{"formula": "Cu3Au-type VPt3", "xc": "DFT (PBE)", "unit-cell volume [Å³]": 60.09, "number of formula units Z": 1}
{"formula": "Zr2Rh4NiPd", "sg": "Cmmm, orthorhombic", "xc": "DFT (PBEsol)", "cell volume V (Z = 2) [Å³]": 234.7, "volume per atom [Å³]": 14.67}
{"formula": "Ga2TeS", "sg": "R-3m, rhombohedral", "xc": "DFT (PBEsol)", "volume of the conventional unit cell (hexagonal axes) [Å³]": 250.1, "number of atoms in the cell": 12}
{"formula": "Ba3Al2ThO8", "sg": "Pc", "xc": "DFT (r2SCAN)", "volume of the conventional unit cell [Å³]": 436.8, "number of atoms in the cell": 28}
{"formula": "gamma-dicobalt silicate", "xc": "MACE-MPA-0 (machine-learned potential)", "unit cell volume (56 atoms) [Å³]": 560.0}
{"formula": "NaLa2RhO6", "sg": "P21/c", "xc": "DFT (r2SCAN)", "volume of the conventional unit cell (Z = 2) [Å³]": 264.8}
{"formula": "Ta2VSi2Ge", "sg": "Cmmm, orthorhombic", "xc": "r2SCAN+D3(BJ)", "cell volume V (Z = 2) [Å³]": 177.9}
{"formula": "Zr4GeSSe9", "sg": "Cm, monoclinic", "xc": "rev-vdW-DF2", "unit-cell volume (Z = 2) [Å³]": 737.3}
{"formula": "LiY2Cu2", "sg": "P4/mbm, tetragonal", "xc": "PET-MAD-S 1.6 (machine-learned potential)", "volume of the conventional unit cell (10 atoms) [Å³]": 214.1}
{"formula": "cobalt disilicide", "sg": "I4/mcm, tetragonal", "xc": "SevenNet-l3i5 (machine-learned potential)", "unit-cell volume [Å³]": 145.9, "number of atoms in the cell": 12}
{"formula": "AlB2-type calcium disilicide", "xc": "SevenNet-l3i5 (machine-learned potential)", "cell volume V (3 atoms) [Å³]": 62.37, "volume per atom [Å³]": 20.79}
{"formula": "VP2S6", "sg": "R3", "xc": "rev-vdW-DF2", "unit cell volume (hexagonal axes) [Å³]": 559.0, "number of formula units Z": 3, "volume per atom [Å³]": 20.70}
{"formula": "SbSeCl", "sg": "Cmc21", "xc": "DFT (LDA)", "volume of the conventional unit cell [Å³]": 315.4, "number of formula units Z": 4}
{"formula": "tetragonal silver indium disulfide", "xc": "CHGNet 0.3.0 (machine-learned potential)", "conventional cell volume [Å³]": 404.0, "number of formula units Z": 4}
{"formula": "orthorhombic perovskite strontium metaplumbate", "xc": "r2SCAN+rVV10", "cell volume V [Å³]": 293.0, "number of atoms in the cell": 20}
{"formula": "tungsten(VI) sulfide", "sg": "P4/nmm, tetragonal", "xc": "PET-OMAD-S (machine-learned potential)", "remark": "doubtful: it relaxed to a cell whose proportions differ from the given one's by over 8%", "cell volume V (Z = 2) [Å³]": 227.5, "volume per atom [Å³]": 28.43}
{"formula": "rock-salt HgS", "sg": "Fm-3m", "xc": "r2SCAN+rVV10", "cell volume [Å³]": 165.0, "number of atoms in the cell": 8}
{"formula": "zirconium(IV) selenide", "sg": "P2_1/m, monoclinic", "xc": "DFT (r2SCAN)", "unit cell volume [Å³]": 141.8, "number of atoms in the cell": 6, "volume per atom [Å³]": 23.64}
{"formula": "thallium(I) hexafluoroarsenate", "sg": "R-3, rhombohedral", "xc": "DFT (r2SCAN)", "remark": "doubtful: two programs disagree under PBEsol", "cell volume V (hexagonal axes, 24 atoms) [Å³]": 363.8}
{"formula": "Ba2MgF6", "sg": "I4/mmm", "xc": "PET-OMat-S+D3(BJ) (machine-learned potential)", "unit cell volume (Z = 2) [Å³]": 274.1, "volume per atom [Å³]": 15.23}
{"formula": "AgNiPd2O6", "sg": "C2/m", "xc": "DFT (r2SCAN)", "conventional cell volume [Å³]": 262.8, "number of atoms in the cell": 20}
{"formula": "Ba2Ag", "sg": "P-3m1, trigonal", "xc": "PET-OMAD-S (machine-learned potential)", "cell volume (Z = 1) [Å³]": 150.4}
{"formula": "SiGe3", "sg": "R3m, rhombohedral", "xc": "DFT (LDA)", "conventional cell volume (hexagonal axes) [Å³]": 524.0, "number of formula units Z": 6}
{"formula": "CaAg2SiSTe3", "sg": "Cm, monoclinic", "xc": "hybrid DFT (HSE06)", "unit cell volume (Z = 2) [Å³]": 479.6}
{"formula": "Zn3CdSe4", "sg": "I-42m, tetragonal", "xc": "r2SCAN+D4", "cell volume V (16 atoms) [Å³]": 372.5}
{"formula": "In5AlN4AsP", "sg": "Cm, monoclinic", "xc": "DFT (LDA)", "volume of the unit cell [Å³]": 414.9, "number of formula units Z": 2}
{"formula": "KCO2H", "sg": "Cmcm, orthorhombic", "xc": "DFT (r2SCAN)", "cell volume V [Å³]": 272.4, "number of formula units Z": 4, "volume per atom [Å³]": 13.62}
{"formula": "CdZn2P2", "sg": "P-42m", "xc": "DFT (PBEsol)", "unit cell volume (10 atoms) [Å³]": 194.5, "volume per atom [Å³]": 19.45}
{"formula": "RaAs", "sg": "P-62m", "xc": "r2SCAN+rVV10", "volume of the unit cell (Z = 6) [Å³]": 465.7}
{"formula": "Mg2Ge2PAs3", "sg": "C2, monoclinic", "xc": "DFT (PBEsol)", "unit cell volume [Å³]": 382.7, "number of atoms in the cell": 16}
{"formula": "CuIrS2", "sg": "P2_1/m, monoclinic", "xc": "DFT (r2SCAN)", "cell volume V [Å³]": 146.4, "number of formula units Z": 2}
{"formula": "Ti4CN3", "sg": "Cmmm, orthorhombic", "xc": "DFT (PBEsol)", "volume of the unit cell [Å³]": 151.2, "number of atoms in the cell": 16}